Computed values

Si2CN4 [Aea2, No. 41], -2.4% uniaxial strain along [100] by HSE06 hybrid DFT → largest N–ligand distance in the first coordination shell 1.721 Å, average transverse strain 0.346 %